When SnZn₂S₄ (I4̄2m, tetragonal) is calculated with a fit to the RPA's screening (on r²SCAN's bands), the range-separation parameter μ is 1.25 Å⁻¹.